Ba$_{2}$CaGe$_{2}$Mg (Pmc2$_{1}$)
functional: r2SCAN
unit-cell volume: 370.2 Å³
number of formula units Z: 2

Al$_{2}$As$_{4}$GaSc (P4/mmm)
functional: r2SCAN
unit cell volume (Z = 1): 152.8 Å³

Ba$_{2}$O$_{6}$RuTi (Fm-3m)
functional: PBEsol
unit cell volume: 500.0 Å³
number of formula units Z: 4
volume per atom: 12.50 Å³

BaO$_{6}$PbTi$_{2}$ (Pmm2)
functional: PBE
unit-cell volume: 138.8 Å³
number of formula units Z: 1

O$_{6}$SbYZn$_{2}$ (R3)
functional: PBEsol
unit cell volume (hexagonal axes, Z = 3): 356.1 Å³

Cr$_{6}$HfP$_{4}$ (P-6m2)
functional: PBEsol
unit cell volume: 133.0 Å³
number of formula units Z: 1

GaIn$_{2}$LuO$_{6}$ (R3)
functional: PBE
unit cell volume (hexagonal axes, 30 atoms): 376.7 Å³

As$_{4}$Ga$_{4}$HgSe (R3m)
functional: r2SCAN+rVV10
unit-cell volume (hexagonal axes, Z = 3): 707.1 Å³

SV$_{2}$ (P4/nmm)
functional: LDA
volume of the conventional unit cell (Z = 2): 78.99 Å³

Li$_{2}$Nb$_{3}$Si$_{4}$ (Amm2)
functional: r2SCAN
cell volume V (Z = 2): 258.5 Å³

CsCl-type YZn
functional: optB86b-vdW
conventional cell volume: 44.48 Å³
number of formula units Z: 1

Co$_{5}$NiPd$_{4}$ (P3m1)
functional: MACE-MPA-0 (machine-learned potential)
unit cell volume (10 atoms): 129.5 Å³

F$_{7}$InLuSc (Amm2)
functional: PBEsol
volume of the unit cell (20 atoms): 303.8 Å³

Ge3Sb4 (R-3m)
functional: r2SCAN+rVV10
cell volume V (hexagonal axes): 3523 Å³
number of atoms in the cell: 126

Sr2CmRuO6 (P21/c)
functional: r2SCAN
unit cell volume: 282.2 Å³
number of atoms in the cell: 20
volume per atom: 14.11 Å³

TlAuBr2 (I4/mcm)
functional: r2SCAN+rVV10
cell volume (16 atoms): 484.8 Å³

InO$_{7}$ScSi$_{2}$ (C2)
functional: SevenNet-l3i5 (machine-learned potential)
volume of the conventional unit cell: 267.1 Å³
number of atoms in the cell: 22

AlGa$_{3}$Sc$_{4}$ (Cm)
functional: HSE06
unit cell volume: 316.6 Å³
number of formula units Z: 2

HfS$_{2}$Te$_{2}$Zr (P3m1)
functional: r2SCAN+rVV10
volume of the conventional unit cell (6 atoms): 163.0 Å³

Ni$_{3}$S$_{2}$ (R32)
functional: PBEsol
unit cell volume (hexagonal axes): 192.7 Å³
number of atoms in the cell: 15

La$_{2}$NbO$_{8}$Ta (C2)
functional: PBEsol
unit cell volume: 323.9 Å³
number of atoms in the cell: 24

CdLa$_{3}$O (Pm-3m)
functional: r2SCAN
unit cell volume (Z = 1): 131.4 Å³

Ir4SbAs3S4 (R3)
functional: r2SCAN
volume of the conventional unit cell (hexagonal axes, Z = 3): 611.6 Å³
volume per atom: 16.99 Å³

HfO$_{8}$V$_{3}$ (Pc)
functional: r2SCAN+U
volume of the conventional unit cell (24 atoms): 242.6 Å³
volume per atom: 10.11 Å³